amorphous Se₃₈Te₂₇Ge₂₄Sn₁₁
functional: r2SCAN+rVV10
remark: a learned potential made the glass
vibrational entropy at 300 K: 5.33 k_B per atom
zero-point energy: 23.3 meV/atom

amorphous Co₆₃Cr₂₀Zr₁₇
functional: r²SCAN
remark: a learned potential made the glass
vibrational entropy at 300 K: 3.82 k_B per atom
zero-point energy: 33.3 meV/atom

amorphous Ge₃₅As₃₃Se₃₂
functional: r2SCAN+rVV10
remark: a learned potential made the glass
vibrational entropy at 300 K: 4.61 k_B per atom
zero-point energy: 28.3 meV/atom

amorphous In₂O₃-WO₃-ZnO (molar ratio 55:24.8:20.2)
functional: r2SCAN+rVV10
remark: a learned potential made the glass
vibrational entropy at 300 K: 2.71 k_B per atom
zero-point energy: 63.0 meV/atom